First-principles data

| compound | symmetry | theory | remark | result |
|---|---|---|---|---|
| RbKGa2H4 | Amm2 | DFT-r2SCAN | - | net moment per formula unit 0.00 μB |
| YbTh(PO4)2 | Pc, No. 7 | DFT-r2SCAN | - | net moment 0.00 μB per formula unit |
| GeB2O5 | C2, No. 5 | DFT-HSE06 | - | magnetic moment 0.00 μB/formula unit |
| LaCoRhPt3 | Imma | DFT-PBEsol | not the ground state | net magnetic moment per formula unit 1.28 μB |
| K3GaI6 | Cmc21 | DFT-r2SCAN | - | magnetic moment 0.00 μB per formula unit |
| (CH3F)2(Cl2) | C2/m | rev-vdW-DF2 | - | magnetic moment per formula unit 0.00 μB |
| MnFe3 | P4/mmm | DFT-PBE | other calculations of this phase find no net moment | net magnetic moment 7.36 μB per formula unit |
| Li2HgSn | I4/mmm, No. 139 | DFT (LDA) | - | total spin moment per formula unit 0.00 μB |
| Ca2Ni3O6 | C2/m, No. 12 | r2SCAN+rVV10 | - | magnetic moment per formula unit 0.00 μB |
| Tc3N | P-6m2, No. 187 | DFT-r2SCAN | - | magnetic moment 0.00 μB per formula unit |
| LaPdSn | Pnma, No. 62 | DFT-r2SCAN | - | net moment per formula unit 0.00 μB |
| Tl2Y2US6 | C2/m | r2SCAN+rVV10 | - | magnetic moment 0.00 μB per formula unit |
| Sc5HfMn4 | P4/mmm | MGGAC | another spin order may be lower | net magnetic moment per formula unit 13.70 μB |
| Cr2W3O12 | R-3, No. 148 | r2SCAN+U | - | total magnetic moment 0.00 μB per formula unit |
| SrTa6O16 | Cm, No. 8 | r2SCANh | - | magnetic moment per formula unit 0.00 μB |
| VMnFe4 | F-43m, No. 216 | optB88-vdW | doubtful; another spin order may be lower | magnetic moment 10.40 μB/formula unit |
| AgFeVF6 | P42nm, No. 102 | PBE+U | another spin order may be lower | total spin moment per formula unit 6.00 μB |
| double perovskite Sr2AlNbO6 | - | DFT-r2SCAN | - | magnetic moment 0.00 μB/formula unit |
| NaAgMgSiO4 | Pc, No. 7 | DFT-r2SCAN | - | total magnetic moment 0.00 μB per formula unit |
| LiCuAl2S4 | I-4 | r2SCANh | - | magnetic moment per formula unit 0.00 μB |
| CdZnTeS | R3m | DFT-HSE06 | - | magnetic moment 0.00 μB/formula unit |
| NaCoF3 | Cmcm, No. 63 | DFT-r2SCAN | other calculations of this phase find no net moment | net moment 3.0 μB/formula unit |
| Co2B | I4/mcm | DFT-HSE06 | doubtful: the cells may differ in a second way, such as a distortion that only some of them made, so their differences needn't come from the stated change | net moment 2.92 μB per formula unit |
| BaSbTeO6 | P312, No. 149 | DFT-r2SCAN | - | magnetic moment 0.66 μB/formula unit |
| rock-salt ScSb | Fm-3m, No. 225 | DFT-PBEsol | - | net moment 0.00 μB/formula unit |
| Zr4CuGe | I422 | DFT-r2SCAN | - | magnetic moment per formula unit 0.00 μB |
| FeTaO4 | P2/c | r2SCAN+U | - | total magnetic moment per formula unit 0.00 μB |
| NaSbN2 | R-3m, No. 166 | DFT-r2SCAN | - | net magnetic moment 0.00 μB/formula unit |
| PdGaS3 | P2/c, No. 13 | r2SCAN+rVV10 | - | total spin moment per formula unit 0.00 μB |
| 1T-Gd2CCl2 | - | DFT (LDA) | other calculations of this phase find no net moment | total magnetic moment 14.0 μB/formula unit |
| Rb2Mo(IO3)6 | R-3, No. 148 | DFT-r2SCAN | - | total spin moment per formula unit 0.00 μB |
| Pt2Au3Al10 | Immm | DFT-r2SCAN | - | magnetic moment per formula unit 0.00 μB |